## Li₂MgSiTe₄ (I4̄, no. 82)
r2SCAN results
unit cell volume: 493.9 Å³
number of formula units Z: 2